Simulation summary

Formula & Symmetry & Theory & Remark & Result \\
\hline
Li2Ti3ZnBi3 & P63/mcm & r2SCAN+rVV10 & - & volume of the conventional unit cell 353.0 Å³; number of atoms in the cell 18 \\
BaP$_{2}$ & #12 & r2SCAN+rVV10 & - & unit cell volume (Z = 4) 382.2 Å³ \\
Pb5Bi2O2 & P4/mmm & SevenNet-0 (machine-learned potential) & doubtful: it relaxed to a cell whose proportions differ from the given one's by over 8% & unit cell volume 260.0 Å³; number of formula units Z 1; volume per atom 28.89 Å³ \\
CaMn2O4 & Pbcm & r2SCAN+U & - & cell volume 306.3 Å³; number of formula units Z 4; volume per atom 10.94 Å³ \\
BaAu$_{2}$O$_{2}$ & #141 & r2SCAN meta-GGA & - & unit cell volume 383.0 Å³; number of atoms in the cell 20 \\
matlockite-type BaFI & P4/nmm & SevenNet-l3i5 (machine-learned potential) & - & unit-cell volume 183.3 Å³; number of atoms in the cell 6; volume per atom 30.55 Å³ \\
Ba$_{2}$LaCu$_{2}$NbO$_{8}$ & #140 & r2SCAN meta-GGA & - & cell volume 758.8 Å³; number of formula units Z 4 \\
ZrIr$_{2}$Si$_{2}$ & #129 & r2SCAN meta-GGA & - & cell volume V (10 atoms) 157.2 Å³ \\
InF3 & P-3m1 & PET-OMat-S+D3(BJ) (machine-learned potential) & - & unit-cell volume 52.81 Å³; number of atoms in the cell 4 \\
Ba$_{2}$Sb$_{2}$Se$_{5}$ & #4 & r2SCAN+rVV10 & - & cell volume V 1129 Å³; number of atoms in the cell 36 \\
NdPdGa & Pnma & r2SCAN meta-GGA & - & volume of the conventional unit cell (Z = 4) 250.4 Å³; volume per atom 20.87 Å³ \\
ScAu$_{2}$ & #139 & DFT (PBE) & - & cell volume 112.6 Å³; number of atoms in the cell 6 \\
LaRh$_{2}$B$_{2}$O & #139 & DFT (PBEsol) & - & unit cell volume 148.9 Å³; number of formula units Z 2 \\
RhBi$_{3}$ & #62 & r2SCAN meta-GGA & - & volume of the unit cell 444.6 Å³; number of formula units Z 4 \\
Ag2CdSiS2Se2 & Fmm2 & HSE06 hybrid DFT & - & unit cell volume 773.4 Å³; number of atoms in the cell 32 \\
GaInN2 & R-3m & DFT (PBE) & - & cell volume (hexagonal axes, 12 atoms) 136.7 Å³; volume per atom 11.39 Å³ \\
L12 TiPd$_{3}$ & #221 & r2SCAN meta-GGA & - & volume of the conventional unit cell (4 atoms) 59.00 Å³; volume per atom 14.75 Å³ \\
Fe$_{4}$CuLiO$_{8}$ & R3m, rhombohedral & r2SCAN meta-GGA & - & cell volume (hexagonal axes) 422.5 Å³; number of atoms in the cell 42 \\
B2 ruthenium monosilicide & - & vdW-DF-C09 & - & unit cell volume (2 atoms) 24.97 Å³; volume per atom 12.49 Å³ \\
ZnNpF$_{6}$·3H$_{2}$O & #15 & r2SCAN+U & - & cell volume V 662.3 Å³; number of formula units Z 4 \\
AgTe3 & Im-3m & r2SCAN meta-GGA & - & conventional cell volume (Z = 2) 228.5 Å³ \\
Rb3LiAg2Bi2 & Pm & DFT (PBEsol) & - & unit-cell volume 281.6 Å³; number of formula units Z 1 \\
CuNb$_{2}$Te$_{4}$ & #164 & r2SCAN+D4 & - & unit-cell volume (7 atoms) 169.1 Å³ \\
Ta$_{4}$NbHfC$_{4}$ & #12 & MS2 & - & volume of the conventional unit cell 257.1 Å³; number of formula units Z 2 \\
FeCoCu2Be3 & I4mm & r2SCAN meta-GGA & - & unit cell volume (Z = 2) 137.2 Å³ \\
BaAg$_{2}$S$_{2}$ & #164 & DFT (PBE) & - & volume of the conventional unit cell 122.8 Å³; number of atoms in the cell 5 \\
La$_{2}$SiO$_{4}$ & #63 & r2SCAN meta-GGA & - & unit-cell volume (Z = 4) 457.5 Å³; volume per atom 16.34 Å³ \\
cubic strontium hafnate & - & rev-vdW-DF2 & - & unit-cell volume 69.39 Å³; number of formula units Z 1; volume per atom 13.88 Å³ \\
SrCaHg$_{2}$O$_{4}$ & #166 & DFT-LDA & - & unit cell volume (hexagonal axes, 24 atoms) 422.2 Å³; volume per atom 17.59 Å³ \\
FeSc3O6 & Ibca & r2SCAN+U & - & cell volume 924.0 Å³; number of atoms in the cell 80 \\
Be3Al2Si6O18 & P6/mcc & optB86b-vdW & - & unit-cell volume 690.2 Å³; number of formula units Z 2; volume per atom 11.90 Å³ \\
cubic perovskite BaMoO3 & Pm-3m & SCAN & - & unit-cell volume (5 atoms) 66.08 Å³ \\